At the DFT (LDA) level, Se2SrTe (space group P4mm, no. 99) shows a unit-cell volume of 108.9 Å³ and a number of formula units Z of 1.
According to DFT (PBEsol), VMo2Mn (space group F-43m) has a unit cell volume (Z = 4) of 215.4 Å³.
According to hybrid DFT (HSE06), Fe4MnPd4Pt3 (space group Pmmm, no. 47) (remark: not the ground state) has a unit-cell volume of 175.3 Å³ and a number of formula units Z of 1.
At the r2SCAN+rVV10 level, Cd(C4H3O2N2)Cl·H2O (space group P2_1/c, no. 14) shows a volume of the conventional unit cell of 704.0 Å³ and a number of formula units Z of 4.
At the DFT (r2SCAN) level, Be2O7SiY2 (space group C2/c, no. 15) shows a unit cell volume of 500.6 Å³, a number of atoms in the cell of 48 and a volume per atom of 10.43 Å³.
At the DFT (PBE) level, GeO8Sn3 (space group I-42m, no. 121) shows a volume of the unit cell of 271.3 Å³, a number of formula units Z of 2 and a volume per atom of 11.31 Å³.
At the PET-MAD-S 1.6 (machine-learned potential) level, SbB4P5 (space group R3m) shows a unit-cell volume (hexagonal axes) of 428.2 Å³, a number of formula units Z of 3 and a volume per atom of 14.27 Å³.
At the DFT (PBEsol) level, Al7MgY2 (space group P-4m2, no. 115) shows a conventional cell volume (Z = 1) of 200.9 Å³.
According to MACE-MPA-0 (machine-learned potential), B2 HfRu (space group Pm-3m) has a volume of the conventional unit cell (Z = 1) of 34.14 Å³.
At the DFT (LDA) level, Ta3NbN4O4 (space group Cm) shows a unit cell volume (24 atoms) of 315.3 Å³.
According to DFT (r2SCAN), V2RhPt8 (space group C2/m) has a volume of the conventional unit cell (22 atoms) of 324.7 Å³.
At the DFT (r2SCAN) level, MnTc3 (space group Pm-3m, no. 221) shows a unit-cell volume of 55.44 Å³ and a number of atoms in the cell of 4.
According to DFT (PBEsol), TlGaCl3F3 (space group P1) has a conventional cell volume (Z = 1) of 152.2 Å³.
At the DFT (r2SCAN) level, Hf2TiCN2 (space group I4/mmm) shows a volume of the conventional unit cell (12 atoms) of 135.1 Å³ and a volume per atom of 11.25 Å³.
According to PET-OMAD-S+D3(BJ) (machine-learned potential), AlGaP2 (space group C2/m, no. 12) has a volume of the conventional unit cell of 318.7 Å³ and a number of formula units Z of 4.
According to DFT (r2SCAN), CuLaSiTa (space group Amm2, no. 38) has a unit cell volume of 324.6 Å³ and a number of formula units Z of 4.
At the DFT (r2SCAN) level, 3R-AgGaO2 shows a unit-cell volume (hexagonal axes, Z = 3) of 143.6 Å³ and a volume per atom of 11.97 Å³.
According to DFT (PBEsol), AuCuPb4Sn4 (space group C2, no. 5) has a unit cell volume of 514.5 Å³ and a number of atoms in the cell of 20.
At the HSE06+D3 level, O8P4 (space group C2/c, no. 15) shows a cell volume (Z = 4) of 645.1 Å³ and a volume per atom of 13.44 Å³.
At the hybrid DFT (HSE06) level, GaMg (space group Pm-3m, no. 221) shows a volume of the unit cell of 38.43 Å³ and a number of formula units Z of 1.
According to DFT (PBEsol), Li2GaInO4 (space group C2/m) has a unit cell volume of 159.0 Å³ and a number of formula units Z of 2.
According to DFT (r2SCAN), La7N14YZr6 (space group R-3, no. 148) has a unit cell volume (hexagonal axes, Z = 3) of 1248 Å³.
According to DFT (PBEsol), As4BaCd4Sr (space group C2/m, no. 12) has a unit cell volume of 519.8 Å³, a number of atoms in the cell of 20 and a volume per atom of 25.99 Å³.
At the hybrid DFT (HSE06) level, Bi4Ga4HgTe (space group R3m, no. 160) shows a unit-cell volume (hexagonal axes) of 981.6 Å³, a number of atoms in the cell of 30 and a volume per atom of 32.72 Å³.
According to DFT (r2SCAN), BrKO3 (space group R3m, no. 160) has a cell volume (hexagonal axes, Z = 3) of 251.8 Å³.
At the DFT (r2SCAN) level, IrLaO6Rb3 (space group P6_3/mmc, no. 194) shows a unit cell volume of 433.2 Å³ and a number of atoms in the cell of 22.
According to DFT (r2SCAN), W2MnB2 (space group P4/mbm) has a cell volume (10 atoms) of 106.1 Å³.
According to MACE-MPA-0 (machine-learned potential), AlP4Sb3 (space group Pmm2, no. 25) has a cell volume of 182.7 Å³ and a number of formula units Z of 1.
According to hybrid DFT (HSE06), GdNaNi12O32Zn6 (space group Cm, no. 8) has a cell volume V of 1037 Å³ and a number of formula units Z of 2.
At the r2SCAN+rVV10 level, OSc3Zr (space group Cm, no. 8) shows a unit cell volume (20 atoms) of 380.6 Å³ and a volume per atom of 19.03 Å³.
According to r2SCAN+U, Ca2LaMn2O7 (space group I4mm) has a unit cell volume (24 atoms) of 286.6 Å³.
At the MEAM (force field) level, Fe3Mn (space group I4/mmm, no. 139) shows a volume of the unit cell of 95.49 Å³ and a number of atoms in the cell of 8.